Simulation summary

compound & symmetry & functional & result \\
\hline
monoclinic K2AgNpCl8 & P2/m, no. 10 & r²SCAN+rVV10 & silver site moment -0.37 Bohr magnetons; neptunium site moment 2.80 Bohr magnetons \\
Eu2Sc2Sn2O & I4/mmm & DFT-r2SCAN & europium site moment 6.74 Bohr magnetons; tin site moment -0.05 Bohr magnetons \\
hexagonal AgNiO2 & P6_3/mmc, no. 194 & r²SCAN+U & silver site moment -0.08 Bohr magnetons; oxygen site moment -0.11 Bohr magnetons \\
cubic Ti3Ge & Pm-3n, no. 223 & DFT-r2SCAN & titanium site moment 0.37 Bohr magnetons; germanium site moment -0.04 Bohr magnetons \\